formula	space group	functional	result
In<sub>2</sub>Co<sub>2</sub>LaB	P4/mmm	PET-OMat-S (machine-learned potential)	elastic constant C<sub>44</sub> 69.41 GPa; Poisson's ratio (Hill) 0.266; longitudinal sound speed in the polycrystalline material 4.718 km/s; polycrystalline shear wave velocity 2.663 km/s; Debye temperature derived from elastic moduli 339.2 K
MgHfAu2	Fm-3m	DFT (PBEsol)	elastic constant C<sub>44</sub> 62.42 GPa; Poisson's ratio (Hill) 0.366; longitudinal sound speed in the polycrystalline material 3.727 km/s; polycrystalline shear wave velocity 1.716 km/s; Debye temperature derived from elastic moduli 219.6 K
AlCuNiZr	F-43m	DFT (r2SCAN)	elastic constant C<sub>44</sub> 61.32 GPa; Poisson's ratio (Hill) 0.345; longitudinal sound speed in the polycrystalline material 5.688 km/s; polycrystalline shear wave velocity 2.766 km/s; Debye temperature derived from elastic moduli 379.9 K
LaKI<sub>4</sub>	P4/mmm	DFT (PBEsol)	elastic constant C<sub>44</sub> 4.45 GPa; Poisson's ratio (Hill) 0.315; longitudinal sound speed in the polycrystalline material 2.628 km/s; polycrystalline shear wave velocity 1.367 km/s; Debye temperature derived from elastic moduli 131.6 K; hole eff. mass (directional harmonic avg.) 0.628 mₑ
VHfO<sub>4</sub>	P-42<sub>1</sub>m	PET-OMat-S (machine-learned potential)	elastic constant C<sub>44</sub> 104.3 GPa; Poisson's ratio (Hill) 0.294; longitudinal sound speed in the polycrystalline material 7.042 km/s; polycrystalline shear wave velocity 3.806 km/s; Debye temperature derived from elastic moduli 560.5 K
BaPbCl4	P4/mmm	PET-OMat-S (machine-learned potential)	elastic constant C<sub>44</sub> 6.15 GPa; Poisson's ratio (Hill) 0.359; longitudinal sound speed in the polycrystalline material 3.308 km/s; polycrystalline shear wave velocity 1.551 km/s; Debye temperature derived from elastic moduli 164.5 K
WTaCSi	R3m	MACE-MPA-0 (machine-learned potential)	elastic constant C<sub>44</sub> 39.65 GPa; Poisson's ratio (Hill) 0.350; longitudinal sound speed in the polycrystalline material 4.380 km/s; polycrystalline shear wave velocity 2.105 km/s; Debye temperature derived from elastic moduli 296.9 K
SnAl<sub>5</sub>Ag<sub>12</sub>	P-62m	MACE-MPA-0 (machine-learned potential)	elastic constant C<sub>44</sub> 21.29 GPa; Poisson's ratio (Hill) 0.352; longitudinal sound speed in the polycrystalline material 3.821 km/s; polycrystalline shear wave velocity 1.824 km/s; Debye temperature derived from elastic moduli 235.5 K